With r2SCAN+rVV10, we obtain for La8As3Se4S in R-3m a formation energy of -2.17 eV per atom.

With r²SCAN, we obtain for Zr2GaAl2 in Fdd2 a bulk modulus of 116 GPa.